formula, symmetry, theory, remark, magnetic moment per formula unit [μB]
Eu3GdV4O16, C222, r²SCAN, -, 11.00
GaLa5Se4, I4/m, r2SCAN+rVV10, -, 0.00
In3Pd2Ba, P6/mmm, r²SCAN, -, 0.00
Ga6CoO, P2, r²SCAN, -, 0.00
Zn7CdMg24Te32, P-43m, HSEsol, -, 0.00
CrInBa2Te5, Cmc2_1, r2SCAN+rVV10, -, 0.00
MoSn2SiO6, R3, PBEsol+SOC, another spin order may be lower, 1.99
ZnCo5La12, Immm, r²SCAN, -, 0.00
K4Mg2TiNiAs4, I222, r²SCAN, -, 0.00
ScHfSn, P63/mmc, r²SCAN, -, 0.65
TaCa2Te4, P2/m, r²SCAN, -, 0.00
In4Os2Sc5, Pbam, r2SCAN+rVV10, -, 0.00
FeCo2, P-3m1, r²SCAN, -, 6.6
TiGeTe, P4/nmm, r²SCAN, -, 0.00
LiCoS2O8, C2/m, PBE+U, -, 0.00
Pd5Mn, Cmmm, v2-sregTM, -, 5.41
Zn2Ni, Cmmm, r²SCAN, -, 0.00
NbTa2C3, P-3m1, r²SCAN, -, 0.00
AgCsTe, P2_13, r²SCAN, -, 0.00
Ir4RuMn, P2/m, r²SCAN, another spin order may be lower, 2.34
VTa2TiS8, P2/m, r2SCAN+D3(BJ), another spin order may be lower, 1.87
C15 Rh2La, Fd-3m, revPBE, -, 0.00
Ti4Pt2CN2, P-3m1, r²SCAN, -, 0.00
CrLaOSe2, C2/m, HSE, other calculations of this phase find no net moment, 3.0